First-principles data

PBEsol+DMFT at 600 K with a fixed double counting, paramagnetic run on FeMn2S3 (P4/nmm), double counting: fixed, bands: pbesol, kelvin: 600 finished: paramagnet's gap by DMFT = 0.0 eV, paramagnet's largest lasting local moment along one axis by DMFT = 4.48 μB, largest instantaneous local moment along one axis by DMFT = 4.53 μB
r²SCAN+DMFT at 600 K with a fixed double counting, paramagnetic run on Pd6RhFe (Fm-3m), double counting: fixed, bands: r2scan, kelvin: 600 finished: paramagnet's gap by DMFT = 0.0 eV, paramagnet's largest lasting local moment along one axis by DMFT = 3.14 μB, largest instantaneous local moment along one axis by DMFT = 3.24 μB